1. Mo-Pt-Co compound Mo2PtCo5 (Amm2): MACE-MPA-0 (machine-learned potential) frequency of the lowest Γ-point optical mode (negative values denote imaginary frequencies) 104.7 cm^-1
2. Pb4 S1 Se2 Te1 (P2/m), biaxially strained by +0.8% in the (001) plane: r2SCAN frequency of the lowest Γ-point optical mode (negative values denote imaginary frequencies) -55.89 cm^-1
3. Mo2Ag2Cu (I4mm): PBEsol frequency of the lowest Γ-point optical mode (negative values denote imaginary frequencies) 82.00 cm^-1
4. chromium tantalum niobium carbide CrTa4NbC6 (P2/m): PBEsol frequency of the lowest Γ-point optical mode (negative values denote imaginary frequencies) 101.6 cm^-1
5. rubidium indium bismuth iodide Rb2InBiI6 (R-3), keeping the Cs2InBiI6 lattice: PBEsol frequency of the lowest Γ-point optical mode (negative values denote imaginary frequencies) 23.19 cm^-1
6. potassium sodium zinc oxide KNaZn3O4 (Cm): MACE-MPA-0 (machine-learned potential) frequency of the lowest Γ-point optical mode (negative values denote imaginary frequencies) 86.21 cm^-1
7. lanthanum palladium silicide La2PdSi3 (Pmm2): PET-MAD-S 1.6 (machine-learned potential) frequency of the lowest Γ-point optical mode (negative values denote imaginary frequencies) 72.15 cm^-1
8. As4 Nb1 O4 Ta3 (P1): r2SCAN frequency of the lowest Γ-point optical mode (negative values denote imaginary frequencies) 88.09 cm^-1
9. calcium indium sulfide CaIn2S4 (Cccm): r2SCAN frequency of the lowest Γ-point optical mode (negative values denote imaginary frequencies) 47.16 cm^-1, directionally averaged lattice thermal conductivity κ_L at room temperature 1.578 W/mK, average κ_L at room temperature (isotopically pure) 1.583 W/mK
10. calcium magnesium oxide CaMgO2 (P3_121): SevenNet-0 (machine-learned potential) frequency of the lowest Γ-point optical mode (negative values denote imaginary frequencies) 44.53 cm^-1
11. F1 Si1 Sr1 (R-3m): SevenNet-l3i5 (machine-learned potential) frequency of the lowest Γ-point optical mode (negative values denote imaginary frequencies) 81.88 cm^-1
12. molybdenum germanide MoGe2 (P6_222): CHGNet 0.3.0 (machine-learned potential) frequency of the lowest Γ-point optical mode (negative values denote imaginary frequencies) 40.75 cm^-1
13. Sc-Pt-Al compound Sc3Pt2Al (Immm), biaxially strained by -3% in the (001) plane: HSE06 frequency of the lowest Γ-point optical mode (negative values denote imaginary frequencies) 57.42 cm^-1
14. Fe-Pt-Ni compound Fe2Pt3Ni (C2/m): r2SCAN frequency of the lowest Γ-point optical mode (negative values denote imaginary frequencies) 89.41 cm^-1
15. palladosilicide (Pd2Si): PBEsol frequency of the lowest Γ-point optical mode (negative values denote imaginary frequencies) 48.41 cm^-1
16. rubidium thallium selenide RbTlSe (R3m): PET-OMAD-S (machine-learned potential) frequency of the lowest Γ-point optical mode (negative values denote imaginary frequencies) 65.35 cm^-1